First-principles data

We ran r2SCAN+rVV10 on Na3CaY3Te7 (R3m) and found that its density is 4.79 g/cm³, its energy above competing phases is 30 meV/atom and its cohesive energy is 4.18 eV/atom.

We ran HSEsol on Ga3AlSb4 (Amm2) and found that its calculated band gap is 1.01 eV.

We ran PET-OMAD-S (machine-learned potential) on PdCu4Bi (F-43m) and found that its volume is 14.2 Å³/atom.

When BaSrZnS3 (Pnma) is calculated with r2SCAN+rVV10, the rms displacement at 298 K (Ba, a) is 0.098 Å, the rms displacement at 298 K (Ba, b) is 0.096 Å, the rms displacement at 298 K (Ba, c) is 0.096 Å, the rms displacement at 298 K (Sr, a) is 0.096 Å, the rms displacement at 298 K (Sr, b) is 0.089 Å and the rms displacement at 298 K (Sr, c) is 0.103 Å.

We ran r2SCAN+rVV10 with HSE06 band edges on an interstitial H atom in zirconium(IV) molybdate (ZrMo2O8) (C2/m) (remark: further charges may be stable) and found that its emission width at 300 K (hole capture at charge 0) is 0.74 eV.

When Y substituting for Ba in Ba2CaF6 (Immm) (in the growth that favours it most) is calculated with r2SCAN with HSE06 band edges, the formation energy with Fermi level at valence band top (charge +1) is -7.13 eV, the formation energy with Fermi level at valence band top (charge 0) is 0.69 eV, the formation energy with Fermi level at valence band top (charge -1) is 8.69 eV, the formation energy with Fermi level at valence band top (charge -2) is 16.95 eV and the formation energy with Fermi level at valence band top (charge -3) is 25.66 eV.

When Cu2CoTe3 (C2/m) is calculated with r2SCAN meta-GGA, the net magnetic moment is 0.00 μB/atom.

We ran HSE06 hybrid DFT on SrAg3Ga2 (P6/mmm) and found that its lowest optical phonon at the zone centre (negative if imaginary) is 58.01 cm⁻¹.

When EuAl3AmO7 (Cmm2) is calculated with r2SCAN meta-GGA, the electrons per atom (filled shells, Am 6d) is 1.0, the band centre from the Fermi level (filled shells, Am 6d) is -5.34 eV, the electrons per atom (filled shells, Am 5f) is 6.4, the band centre from the Fermi level (filled shells, Am 5f) is -0.80 eV, the electrons per atom (filled shells, O 2p) is 5.1 and the band centre from the Fermi level (filled shells, O 2p) is -5.13 eV.

We ran r2SCAN, against HSE06's band edges on an interstitial Zn atom in GeSi3 (P-4m2) and found that its defect's donor level, below the conduction-band bottom is 0.78 eV and its defect's deepest level, from the nearer band edge is 0.15 eV.

We ran r2SCAN meta-GGA on Ir2Si3 (P63/mmc) (remark: metallic, and in good metals electrons carry most of the heat) and found that its bulk over shear modulus is 3.34, its longitudinal sound speed is 5.35 km/s, its transverse sound speed is 2.48 km/s, its mean sound speed is 2.79 km/s, its Debye temperature is 335 K and its minimum lattice thermal conductivity is 0.93 W/(m K).

We ran r2SCAN meta-GGA on PbCdOCl2 (P2_1/c) (at 300 K) and found that its median speed (heat carriers along the worst direction) is 0.93 km/s and its median lifetime (heat carriers along the worst direction) is 16 ps.

When NiCo3O8 (R-3m) (at 300 K) is calculated with r2SCAN+U+rVV10, the lattice thermal conductivity is 140 W/(m K), the isotopically pure lattice thermal conductivity is 150 W/(m K), the lattice thermal conductivity in 100 nm grains is 57 W/(m K), the lattice thermal diffusivity is 52 mm²/s, the isochoric heat capacity is 2.79 MJ/(m³ K) and the heat capacity weighted anharmonic linewidth percent of frequency is 0.25.

When MgCdZn2S4 (I-4) is calculated with r2SCAN+rVV10, the shear modulus is 25 GPa and the Young's modulus is 67 GPa.

We ran PBE0-1/3 on Zr2Sn2S5Se3 (P3m1) and found that its calculated band gap is 2.45 eV.

When YPtP (P-6m2) is calculated with PBEsol + SOC, the superconducting gap is 0.10 meV, the London penetration depth is 56 nm, the coherence length is 810 nm, the Sommerfeld coefficient with phonon enhancement is 4.1 mJ/(K² mol of formula units), the states of both spins at Fermi level is 0.40 per eV per atom and the plasma energy is 4.3 eV.

We ran DFT (PBEsol) on Li3TaSe2Te2 (Cmm2) and found that its volume is 32.1 Å³/atom.

We ran r2SCAN meta-GGA on La2S2Se (Immm) and found that its lowest optical phonon at the zone centre (negative if imaginary) is 56.05 cm⁻¹.

When Cs3PdH7 (P4/mbm) is calculated with r2SCAN meta-GGA, the nearest neighbours (Pd–H) is 1.63 Å and the nearest neighbours (Cs–H) is 3.05 Å.

When Zr3TaTe8 (R-3m) is calculated with PET-MAD-S 1.6 (machine-learned potential) (remark: doubtful: it includes the strain energy of another functional's geometry), the formation energy is -0.89 eV/atom.

We ran r2SCAN with HSE06 band edges on N on the O site in baddeleyite-type niobium(V) oxynitride (P2_1/c) (remark: further charges may be stable) and found that its zero phonon line (electron capture at charge 0) is 1.92 eV, its relaxation energy (electron capture at charge 0) is 0.51 eV, its mean phonon energy (electron capture at charge 0) is 57 meV, its lower bound on the Huang Rhys factor (electron capture at charge 0) is 9.1 and its emission peak if radiative (electron capture at charge 0) is 1.40 eV.

When K4YAc3O8 (R-3m) is calculated with r2SCAN shifted to the HSE06 gap, the refractive index at long wavelengths is 1.83, the electronic permittivity is 3.34, the refractive index at 589 nm is 1.86, the birefringence at long wavelengths is 0.076, the birefringence at 589 nm is 0.083 and the Abbe number is 36.

When Sr3CoIrO6 (01-12) (R-3c) (top layer half a layer of SrCo, then O) is calculated with r2SCAN meta-GGA, the surface energy is 1.27 J/m2.

When Pt2Au2IrO5 (Pmn2_1) (no spin) is calculated with r2SCAN meta-GGA, the formation energy is -0.46 eV/atom.

When HoMoO4Cl (C2/m) (at 300 K) is calculated with r2SCAN meta-GGA, the lattice thermal conductivity (a) is 1.8 W/(m K), the lattice thermal conductivity (b) is 1.8 W/(m K) and the lattice thermal conductivity (c) is 2.1 W/(m K).

When V2SiGe (P2_1) is calculated with HSE06 hybrid DFT, the longitudinal speed of sound in a polycrystal is 6.712 km/s, the transverse speed of sound in a polycrystal is 3.400 km/s and the elastic Debye temperature is 477.2 K.

We ran PET-MAD-S 1.6 (machine-learned potential) on Ag2Pt (P-3m1) and found that its volume is 16.5 Å³/atom.

When Ca2Mg3Ir2 (C2/m) is calculated with r2SCAN meta-GGA, the interband ε2 (3 eV) is 9.3 and the interband ε2 (5 eV) is 4.0.

When InGaPb2 (P2/c) is calculated with r2SCAN meta-GGA, the density is 9.14 g/cm³ and the states at Fermi level is 0.44 per eV per atom.

When Sr12Zn6Al (Im-3) is calculated with r2SCAN meta-GGA, the quadrupole coupling size (Zn) is 10.7 MHz, the highest NQR line (Zn) is 2.98 MHz and the field gradient Vzz (Al) is 0.00 ×10²¹ V/m².

We ran r2SCAN, quasi-harmonic to first order on C14 Laves phase DyMg2 (P6_3/mmc) and found that its mean linear thermal expansion at 300 K by r2SCAN is 14.9 10⁻⁶/K, its mean linear thermal expansion from 300 to 1000 K by r2SCAN is 15.7 10⁻⁶/K, its mean Grüneisen parameter at 300 K by r2SCAN is 1.27 and its thermal pressure coefficient at 300 K by r2SCAN is 1.97 MPa/K.

We ran r2SCAN meta-GGA on CsY(SO4)2 (P-3) and found that its energy above hull is 10 meV/atom, its cohesive energy is 5.05 eV/atom and its density is 3.21 g/cm³.